DFT results

1. Tb2Ni2Sn (P4/mbm): r2SCAN principal EFG component V_zz at the Ni site 8.03 ×10²¹ V/m², nickel electric field gradient (EFG) asymmetry parameter 0.22, Ni quadrupolar coupling constant C_Q (absolute value) 31.5 MHz, highest zero-field quadrupole resonance frequency of the Ni nuclei 15.9 MHz, principal EFG component V_zz at the Sn site 9.71 ×10²¹ V/m², tin electric field gradient (EFG) asymmetry parameter 0.00